Computed values

At the r2SCAN meta-GGA level, Pt9AgZn2 (P4/mmm) shows an energy above hull of 23 meV/atom, a cohesive energy of 4.99 eV/atom, a states at Fermi level of 0.80 per eV per atom, an unenhanced Sommerfeld coefficient of 22.6 mJ/(mol K²), a density of 18.32 g/cm³ and a formation energy with spin-orbit coupling of -0.222 eV/atom.
According to r2SCAN meta-GGA, Mg2Pd8Te (No. 71) has an energy above hull of 63 meV/atom, a cohesive energy of 3.90 eV/atom, a states at Fermi level of 0.32 per eV per atom, an unenhanced Sommerfeld coefficient of 8.4 mJ/(mol K²), a density of 9.45 g/cm³ and a formation energy with spin-orbit coupling of -0.397 eV/atom.
Measurements on La5S7 (phase not stated) find a density of 4.87 g/cm³ (x-ray). At the r2SCAN+rVV10 level, La5S7 (No. 12) shows an energy above hull of 38 meV/atom, a cohesive energy of 6.04 eV/atom, a states at Fermi level of 0.15 per eV per atom, an unenhanced Sommerfeld coefficient of 4.2 mJ/(mol K²) and a density of 4.75 g/cm³.
At the r2SCAN meta-GGA level, ScCu2Zn2 (P21/m) shows an energy above hull of 78 meV/atom, a cohesive energy of 3.17 eV/atom, a states at Fermi level of 0.36 per eV per atom, an unenhanced Sommerfeld coefficient of 4.30 mJ/(mol K²) and a density of 6.57 g/cm³.